Simulation summary

CuPt-ordered Ga0.5Al0.5As (R3m) by HSE06 hybrid DFT -> HSE06 lattice thermal conductivity in the a direction at 300 K from the phonon BTE 46.49 W m-1 K-1, HSE06 phonon thermal conductivity in the b direction at 300 K from Boltzmann transport theory 46.49 W m-1 K-1, HSE06 lattice thermal conductivity κ_lat in the c direction at 300 K from the phonon Boltzmann equation 39.27 W m-1 K-1, MFP below which phonons contribute 50% of κ_lat at 300 K (HSE06, BTE) 212.3 nm, directionally averaged lattice thermal conductivity κL of the isotopically pure crystal at 300 K from the HSE06 phonon BTE 44.92 W m-1 K-1, 4ph share of the total scattering rate of heat-carrying phonons at 300 K (HSE06 phonon BTE) 9.8 % [expt.: Ga0.5Al0.5As (alloy, F-43m): thermal conductivity = 11 W/(m K) (alloy)]